1. KBa3Hf2Nb2O12 [P-4m2, No. 115], (1 0 2) face: r2SCAN+rVV10 surface energy per unit area 1.65 J/m^2
2. HfCu2In [Fm-3m, No. 225], (1 1 0) face, 8.9 Å thick film: LDA (remark: doubtful: it includes the strain energy of another functional's geometry) surface energy per unit area 1.79 J/m^2
3. Sc4Pt2AgZn [R-3m, No. 166], (11-20) face, 11.6 Å thick film: AM05 (remark: doubtful: it includes the strain energy of another functional's geometry) surface energy per unit area 1.43 J/m^2
4. Ba2Pt6AlP [R-3m, No. 166], (11-20) face, 9.8 Å thick film: r2SCAN surface energy per unit area 1.11 J/m^2
5. La5RuSn2 [Pbam, No. 55], (0 1 0) face, 18.7 Å thick film: HSE06 (remark: doubtful: it includes the strain energy of another functional's geometry) surface energy per unit area 0.84 J/m^2
6. MoAl4 [I4/m, No. 87], (1 0 0) face, 13.1 Å thick film: HISS (remark: doubtful: it includes the strain energy of another functional's geometry) surface energy per unit area 1.98 J/m^2
7. ordered MgTe0.25Se0.75 [R-3m, No. 166], (01-12) face: r2SCAN+rVV10 surface energy per unit area 0.64 J/m^2
8. strontianite (SrCO3) [Pnma], (001) surface, ending in SrO over 2 O: r2SCAN surface energy per unit area 0.70 J/m^2
9. Ca2Cu2Sn [C2/c, No. 15], (0 1 0) face, 11.2 Å thick film: HSE06 (remark: doubtful: it includes the strain energy of another functional's geometry) surface energy per unit area 0.80 J/m^2
10. BeHg2Te3 [Cmc21, No. 36], (1 0 0) face, 19.6 Å thick film: HISS (remark: doubtful: it includes the strain energy of another functional's geometry) surface energy per unit area 0.16 J/m^2
11. Ta3O6N [Cm, No. 8], (1 1 0) face: r2SCAN surface energy per unit area 1.08 J/m^2
12. LuNi5 [P6/mmm, No. 191], (21-30) face: r2SCAN surface energy per unit area 2.27 J/m^2
13. CaCu5 [P6/mmm, No. 191], (10-11) face, terminated by half a plane of Cu, with Cu and CaCu2 beneath: r2SCAN surface energy per unit area 1.46 J/m^2
14. LiZnPO4·H2O [Pna21], (010) surface, ending in LiO2H over Zn: r2SCAN surface energy per unit area 0.50 J/m^2
15. Li4Sn3V5O16 [P1, No. 1], (0 1 1) face: r2SCAN surface energy per unit area 0.84 J/m^2
16. LiMo2O4 [Imma, No. 74], (0 1 0) face: r2SCAN+U+rVV10 surface energy per unit area 1.46 J/m^2